{"compound": "CsRb3S2", "space_group": "No. 115", "method": "r2SCAN", "total spin moment [μB per formula unit]": 0.00}
{"compound": "Sc3As2", "space_group": "No. 83", "method": "r2SCAN", "total spin moment [μB per formula unit]": 0.96}
{"compound": "Ba4Al2Hf2O11", "space_group": "P63/mmc", "method": "r2SCAN", "total spin moment [μB per formula unit]": 0.00}
{"compound": "Rb3FeS3", "space_group": "No. 64", "method": "r²SCAN+rVV10", "total spin moment [μB per formula unit]": 0.00}
{"compound": "CsEu2Nb3O10", "space_group": "No. 123", "method": "r2SCAN", "remark": "the magnetic order is undecided", "total spin moment [μB per formula unit]": 13.6}
{"compound": "Cu3TaTe2Se2", "space_group": "P3m1", "method": "HSE06+D3", "total spin moment [μB per formula unit]": 0.00}
{"compound": "Ti4ZnAl11", "space_group": "P4/mmm", "method": "r2SCAN", "total spin moment [μB per formula unit]": 0.00}
{"compound": "Cu16AuB15S32", "space_group": "No. 81", "method": "r²SCANh", "remark": "the magnetic order is undecided", "total spin moment [μB per formula unit]": 1.50}
{"compound": "Tl2MgSnS4", "space_group": "No. 121", "method": "r2SCAN", "total spin moment [μB per formula unit]": 0.00}
{"compound": "Ti2Cu3Al", "space_group": "No. 65", "method": "r2SCAN", "remark": "another spin order may be lower", "total spin moment [μB per formula unit]": 1.83}
{"compound": "SiO2", "space_group": "No. 82", "method": "r2SCAN", "total spin moment [μB per formula unit]": 0.00}
{"compound": "Ca2LaTaO6", "space_group": "P-1", "method": "r2SCAN", "total spin moment [μB per formula unit]": 0.00}
{"compound": "Zr2Cu3Ga", "space_group": "No. 166", "method": "r²SCAN+D3(BJ)-ATM", "remark": "another spin order may be lower", "total spin moment [μB per formula unit]": 2.45}
{"compound": "NaLiPaI6", "space_group": "No. 163", "method": "r²SCAN+rVV10", "total spin moment [μB per formula unit]": 0.00}
{"compound": "K2MnI6", "space_group": "No. 225", "method": "PBEsol", "remark": "another spin order may be lower", "total spin moment [μB per formula unit]": 3.13}
{"compound": "ScMo(BO3)2", "space_group": "No. 148", "method": "r2SCAN", "total spin moment [μB per formula unit]": 0.00}
{"compound": "La2NiScO6", "space_group": "No. 14", "method": "r²SCAN+U", "total spin moment [μB per formula unit]": 0.00}
{"compound": "Fe2CoNi", "space_group": "No. 123", "method": "LAK", "total spin moment [μB per formula unit]": 8.49}
{"compound": "Y5Ru3", "space_group": "No. 123", "method": "r2SCAN", "total spin moment [μB per formula unit]": 0.00}
{"compound": "RuCo5", "space_group": "No. 65", "method": "r2SCAN", "remark": "another spin order may be lower", "total spin moment [μB per formula unit]": 10.92}
{"compound": "(NO2)PtF6", "space_group": "Cmmm", "method": "optB86b-vdW", "remark": "the magnetic order is undecided", "total spin moment [μB per formula unit]": 1.0}
{"compound": "CsCrCl3", "space_group": "No. 12", "method": "LDA+U", "remark": "not the ground state", "total spin moment [μB per formula unit]": 4.0}
{"compound": "Fe5Pd7Se8", "space_group": "No. 6", "method": "r2SCAN", "total spin moment [μB per formula unit]": 0.00}
{"compound": "CaNi4B4", "space_group": "P42/n", "method": "r2SCAN", "total spin moment [μB per formula unit]": 0.00}